| Compound | Space group | Functional | Calculated band gap [eV] |
|---|---|---|---|
| NiIr3Co4 | C222 | r2SCAN+rVV10 | 0.00 |